According to r2SCAN meta-GGA, Na2In3 in P4/m has a mass per unit volume of 5.05 g/cc, an energy relative to competing phases of 80 meV atom⁻¹, an E_coh of 2.03 eV atom⁻¹ and a N(EF) of 0.43 per eV per atom.